First-principles data

We ran r2SCAN on Y₆C₂ON₂ [#12] and found that its EFG Vzz (C) is 0.47 ×10²¹ V/m², its carbon electric field gradient (EFG) asymmetry parameter is 0.99, its EFG Vzz (O) is -1.26 ×10²¹ V/m², its oxygen electric field gradient (EFG) asymmetry parameter is 0.80, its absolute value of eQV_zz/h at the oxygen nucleus is 0.781 MHz and its max. NQR freq. (O) is 0.213 MHz.

We ran r²SCAN+rVV10 on Rb2SrPbBr6 [P21/c] and found that its EFG Vzz (Rb) is -1.70 ×10²¹ V/m², its rubidium electric field gradient (EFG) asymmetry parameter is 0.38, its absolute value of eQV_zz/h at the rubidium nucleus is 5.50 MHz, its max. NQR freq. (Rb) is 2.81 MHz, its EFG Vzz (Sr) is 0.94 ×10²¹ V/m² and its strontium electric field gradient (EFG) asymmetry parameter is 0.15.

We ran r2SCAN on Nb₂VIr₉ [#123] and found that its EFG Vzz (Nb) is -0.07 ×10²¹ V/m², its niobium electric field gradient (EFG) asymmetry parameter is 0.00, its absolute value of eQV_zz/h at the niobium nucleus is 0.563 MHz, its max. NQR freq. (Nb) is 0.094 MHz, its EFG Vzz (V) is -0.15 ×10²¹ V/m² and its vanadium electric field gradient (EFG) asymmetry parameter is 0.00.

When Sr4ZrTi3O12 [P4/mmm] is calculated with r2SCAN, the EFG Vzz (Zr) is 15.7 ×10²¹ V/m², the zirconium electric field gradient (EFG) asymmetry parameter is 0.00, the absolute value of eQV_zz/h at the zirconium nucleus is 67.0 MHz and the max. NQR freq. (Zr) is 20.1 MHz.